DFT results

According to r2SCAN, MgZnS2 [Pmn21] has a static permittivity of 7.
According to PBEsol, diindium trioxide [R-3, rhombohedral] (remark: doubtful) has a static permittivity of 12.